{"compound": "SrY2Au2", "space_group": "P4/mbm, tetragonal", "method": "r2SCAN", "Fermi-level DOS projected onto Sr 4d orbitals (per eV per Sr atom)": 0.85, "Fermi-level DOS projected onto Y 4d orbitals (per eV per Y atom)": 1.32, "Fermi-level DOS projected onto Au 5d orbitals (per eV per Au atom)": 0.068}
{"compound": "Ca3Pd2Sn4", "space_group": "C2/m, monoclinic", "method": "r2SCAN", "Fermi-level DOS projected onto Ca 3d orbitals (per eV per Ca atom)": 0.37, "Fermi-level DOS projected onto Pd 4d orbitals (per eV per Pd atom)": 0.23, "Fermi-level DOS projected onto Sn 5s orbitals (per eV per Sn atom)": 0.037, "Fermi-level DOS projected onto Sn 5p orbitals (per eV per Sn atom)": 0.50}